{"compound": "Ni3IrGa", "space_group": "#14", "method": "DFT (r2SCAN)", "calculated band gap with spin-orbit coupling [eV]": 0.00}
{"compound": "Nb2CoAu", "space_group": "#123", "method": "DFT (r2SCAN)", "calculated band gap with spin-orbit coupling [eV]": 0.00}